Computed values

formula & symmetry & theory & atomic volume [Å^3/atom] \\
\hline
Mn3Ni & P4/mmm & DFT-r2SCAN & 13.5 \\
Pb2SSe3Zn2 & No. 8 & SCAN+rVV10 & 24.2 \\
Bi8La4Pd3 & No. 115 & r2SCAN+rVV10 & 28.5 \\
Ni3Rh2Se8 & C2/m & DFT-r2SCAN & 18.5 \\
FeO3Tc & No. 9 & r2SCAN+U & 10.8 \\
SSe2Ta7 & No. 8 & r2SCAN+rVV10 & 18.5 \\
Cs3O2Pt & No. 58 & r2SCAN+rVV10 & 28.2 \\
Cl5Cs2GeI & No. 107 & N12 & 34.4 \\